Simulation summary

We ran r²SCAN on niobium hemicarbide (Nb2C) in Pbcn, no. 60 and found that its elastic constant C11 is 418 GPa, its elastic constant C12 is 185 GPa, its elastic constant C13 is 140 GPa, its elastic constant C22 is 388 GPa, its elastic constant C23 is 180 GPa and its elastic constant C33 is 421 GPa.

When Zn2SiAs3 in Imm2, no. 44 is calculated with r²SCAN, the elastic constant C11 is 98.0 GPa, the elastic constant C12 is 37.3 GPa, the elastic constant C13 is 56.4 GPa, the elastic constant C22 is 138 GPa, the elastic constant C23 is 53.0 GPa and the elastic constant C33 is 120 GPa.

We ran r²SCAN on CdIrF6 in R-3, no. 148 and found that its elastic constant C11 is 39.0 GPa, its elastic constant C12 is 15.5 GPa, its elastic constant C13 is 27.8 GPa, its elastic constant C33 is 60.4 GPa, its elastic constant C44 is 26.7 GPa and its elastic constant C14 is -11.1 GPa.

We ran r²SCAN on Ag2GaAl6 in Immm, no. 71 and found that its elastic constant C11 is 123 GPa, its elastic constant C12 is 62.6 GPa, its elastic constant C13 is 70.4 GPa, its elastic constant C22 is 134 GPa, its elastic constant C23 is 90.0 GPa and its elastic constant C33 is 93.7 GPa.

We ran r²SCAN on Y5Rh2Bi in I4/mcm, no. 140 and found that its elastic constant C11 is 96.2 GPa, its elastic constant C12 is 54.1 GPa, its elastic constant C13 is 52.1 GPa, its elastic constant C33 is 59.8 GPa, its elastic constant C44 is 23.1 GPa and its elastic constant C66 is 20.4 GPa.

When CaHo2S4 in Pnma, no. 62 is calculated with r²SCAN, the elastic constant C44 is 20.2 GPa, the elastic constant C55 is 36.5 GPa and the elastic constant C66 is 44.1 GPa.

We ran r2SCAN+U+rVV10 on Ni(NH3)2C2O4 in C2/c, no. 15 and found that its elastic constant C44 is 13.7 GPa, its elastic constant C55 is 12.7 GPa, its elastic constant C66 is 6.7 GPa, its elastic constant C15 is 6.4 GPa, its elastic constant C25 is -9.6 GPa and its elastic constant C35 is -4.8 GPa.

We ran r²SCAN on Ca8Sn2Ge in C2/m, no. 12 and found that its elastic constant C46 is 1.6 GPa.

We ran r²SCAN on LaNiGa2 in Cmmm, no. 65 and found that its elastic constant C11 is 170 GPa, its elastic constant C12 is 52.1 GPa, its elastic constant C13 is 49.2 GPa, its elastic constant C22 is 184 GPa, its elastic constant C23 is 58.4 GPa and its elastic constant C33 is 147 GPa.

We ran r²SCAN on gamma-Cu3SbS3 and found that its elastic constant C44 is 25.0 GPa, its elastic constant C55 is 26.7 GPa and its elastic constant C66 is 14.2 GPa.

When HoPdGa2 in Cmcm, no. 63 is calculated with r²SCAN, the elastic constant C11 is 191 GPa, the elastic constant C12 is 68.8 GPa, the elastic constant C13 is 97.3 GPa, the elastic constant C22 is 191 GPa, the elastic constant C23 is 64.2 GPa and the elastic constant C33 is 155 GPa.

When CsRbSnTeS2 in C2/m, no. 12 is calculated with r2SCAN+rVV10, the elastic constant C46 is 0.1 GPa.

We ran r²SCAN on SrMgCu in P-62m, no. 189 and found that its elastic constant C11 is 46.7 GPa, its elastic constant C12 is 26.2 GPa, its elastic constant C13 is 28.8 GPa, its elastic constant C33 is 52.1 GPa and its elastic constant C44 is 19.7 GPa.

When HfNb3C4 in Cmmm is calculated with r²SCAN, the elastic constant C11 is 561 GPa, the elastic constant C12 is 126 GPa, the elastic constant C13 is 196 GPa, the elastic constant C22 is 649 GPa, the elastic constant C23 is 122 GPa and the elastic constant C33 is 566 GPa.

We ran r2SCAN+rVV10 on Ba2Mg2As3 in C2/m, no. 12 and found that its elastic constant C44 is 34.2 GPa, its elastic constant C55 is 33.5 GPa, its elastic constant C66 is 28.4 GPa, its elastic constant C15 is -5.7 GPa, its elastic constant C25 is 4.2 GPa and its elastic constant C35 is -1.4 GPa.

When SrLaAl4 in F-43m, no. 216 is calculated with r²SCAN, the elastic constant C11 is 123 GPa, the elastic constant C12 is 29.8 GPa and the elastic constant C44 is 42.4 GPa.

We ran r²SCAN on HfTi2B6 in P6/mmm, no. 191 and found that its elastic constant C11 is 651 GPa, its elastic constant C12 is 64.0 GPa, its elastic constant C13 is 110 GPa, its elastic constant C33 is 459 GPa and its elastic constant C44 is 260 GPa.

When HfCo4Ga3 in P4/mmm is calculated with r²SCAN, the elastic constant C11 is 303 GPa, the elastic constant C12 is 72.3 GPa, the elastic constant C13 is 119 GPa, the elastic constant C33 is 291 GPa, the elastic constant C44 is 109 GPa and the elastic constant C66 is 66.9 GPa.

We ran r2SCAN+rVV10 on C6H17NO2P2 in P-1, no. 2 and found that its elastic constant C24 is -0.1 GPa, its elastic constant C25 is -2.6 GPa, its elastic constant C26 is 1.8 GPa, its elastic constant C34 is -3.6 GPa, its elastic constant C35 is 2.5 GPa and its elastic constant C36 is -1.8 GPa.

When Ba3Fe3TaSi2O14 in P321, no. 150 is calculated with r2SCAN+U and HSE06, the elastic constant C11 is 131 GPa, the elastic constant C12 is 63.6 GPa, the elastic constant C13 is 72.8 GPa, the elastic constant C33 is 165 GPa, the elastic constant C44 is 49.7 GPa and the elastic constant C14 is 6.9 GPa.

When Y4Cu7O16 in P-1, no. 2 is calculated with r²SCAN, the elastic constant C11 is 267 GPa, the elastic constant C12 is 120 GPa, the elastic constant C13 is 116 GPa, the elastic constant C22 is 216 GPa, the elastic constant C23 is 119 GPa and the elastic constant C33 is 203 GPa.

When Ca4InSnP2 in Amm2, no. 38 is calculated with r2SCAN+rVV10, the elastic constant C44 is 18.5 GPa, the elastic constant C55 is 16.0 GPa and the elastic constant C66 is 16.4 GPa.

We ran r²SCAN on TiTaPd4 in P4/mmm, no. 123 and found that its elastic constant C11 is 246 GPa, its elastic constant C12 is 206 GPa, its elastic constant C13 is 148 GPa, its elastic constant C33 is 311 GPa, its elastic constant C44 is 78.7 GPa and its elastic constant C66 is 123 GPa.

When ordered ZnTe0.5S0.5 in P-4m2, no. 115 is calculated with r²SCAN, the elastic constant C11 is 110 GPa, the elastic constant C12 is 26.6 GPa, the elastic constant C13 is 48.3 GPa, the elastic constant C33 is 84.3 GPa, the elastic constant C44 is 38.3 GPa and the elastic constant C66 is 18.8 GPa.